Task: estimate the LDA result for Pb₃CdS₄ (lead cadmium sulfide) (R-3m, rhombohedral).
Answer: unit-cell volume (hexagonal axes, 24 atoms) 569.8 Å³